{"compound": "Nb2Ta5", "space_group": "I4/mmm", "method": "MACE-MPA-0 (machine-learned potential)", "formation energy per atom [eV per atom]": 0.00}
{"compound": "Cr23C6", "space_group": "Fm-3m", "method": "r²SCAN+D4", "magnetization M [Bohr magnetons per atom]": 0.06}
{"compound": "cubic perovskite strontium ferrate(IV)", "space_group": "Pm-3m", "system": "(110)-plane biaxial strain: +3%", "method": "DFT-HSE06", "atomic volume [Å^3/atom]": 11.8}
{"compound": "YTbRb2O4", "space_group": "P-3m1", "system": "Rb vacancy (VRb)", "method": "DD-RSH-CAM", "remark": "further charges may be stable; 4f levels left out", "charge-state transition level (0/-1) referenced to the VBM [eV]": 1.79, "charge-state transition level (0/-1) under the CBM [eV]": 5.13}
{"compound": "Bi2ZnB2O7 (bismuth zinc oxyborate)", "space_group": "Pba2", "method": "BEEF-vdW", "formation energy per atom [eV per atom]": -1.80}
{"compound": "Ca2CoIrO6", "space_group": "P21/c", "method": "r²SCAN+U", "computed Eg^dir [eV]": 0.82, "bandgap calculated with spin–orbit coupling (SOC) [eV]": 0.60}
{"compound": "Ga2Li2O3Te", "space_group": "C2", "method": "SevenNet-0 (machine-learned potential)", "min. optical phonon freq. at Γ (imag. as negative) [1/cm]": 38.14}
{"compound": "RuV", "space_group": "P2/m", "method": "DFT-r2SCAN", "largest magnetic moment from the spin density integrated over an atomic sphere [μB]": 0.64}
{"compound": "WIn6O12", "space_group": "R-3", "system": "Mg replacing In (MgIn)", "method": "r²SCAN with HSE06 band edges", "charge-state transition level (+2/+1) referenced to the VBM [eV]": 1.17, "charge-state transition level (+2/+1) under the CBM [eV]": 2.53, "charge-state transition level (+1/-1) referenced to the VBM [eV]": 1.28, "charge-state transition level (+1/-1) under the CBM [eV]": 2.41}
{"compound": "Hf4NbGa3", "space_group": "I4/mcm", "method": "DFT-r2SCAN", "absolute value of the spin moment μS at the Hf site (SOC included) [μB]": 0.20, "total spin moment (SOC included) [μB per formula unit]": 1.30}
{"compound": "SnRbSeS2", "space_group": "P-1", "method": "r²SCAN+rVV10", "Rb 4p orbital occupancy per atom": 6.0, "barycentre of the filled part of the Rb 4p band referenced to the valence band edge Ev [eV]": -10.41, "Sn 5s orbital occupancy per atom": 1.2, "barycentre of the filled part of the Sn 5s band referenced to the valence band edge Ev [eV]": -7.97, "Sn 5p orbital occupancy per atom": 2.0, "Se 4p orbital occupancy per atom": 4.4}
{"compound": "LaPtIn", "space_group": "P-62m", "method": "DFT-r2SCAN", "electron-phonon coupling parameter λep": 0.59, "relative contribution of the three lowest phonon branches to λ [%]": 18, "superconducting transition temperature [K]": 1.5, "anisotropic superconducting transition temperature [K]": 1.6, "Tc^McMillan [K]": 1.7, "superconducting transition temperature from the Allen–Dynes formula [K]": 1.7}